formula; space group; theory; result
SrBaNF; R3m; LDA; "unit cell volume (hexagonal axes) 232.0 Å³; number of atoms in the cell 12"
Zn2PBr; R-3m; r2SCAN; "unit cell volume (hexagonal axes) 230.6 Å³; number of atoms in the cell 12"
Ti3NbO8; C2/m; PBEsol; "unit cell volume 257.0 Å³; number of atoms in the cell 24; volume per atom 10.71 Å³"
MgS; P6_3mc; PET-MAD-S 1.6 (machine-learned potential); unit cell volume (12 atoms) 272.5 Å³
Hf3Sn2GeSi2O16; Pmm2; MACE-MPA-0 (machine-learned potential); unit cell volume (Z = 1) 265.9 Å³
BiTlO3; R3c; r2SCAN; unit cell volume (hexagonal axes, 30 atoms) 467.1 Å³
Nb2CN; I41/amd; HISS; unit cell volume (Z = 4) 171.7 Å³
TaCoCa2O6; P2_1/m; r2SCAN+U; "unit cell volume 232.4 Å³; number of formula units Z 2"
ZnAu5Sr; I-4m2; LDA; "unit cell volume 261.9 Å³; number of atoms in the cell 14"
AlGaInP3; Imm2; PET-MAD-S 1.6 (machine-learned potential); "unit cell volume (12 atoms) 264.7 Å³; volume per atom 22.05 Å³"
ZnSe; P6_3/mmc; rev-vdW-DF2; unit cell volume (Z = 2) 76.88 Å³
Cr2MnTe4; C2/m; PBEsol; "unit cell volume 315.6 Å³; number of atoms in the cell 14"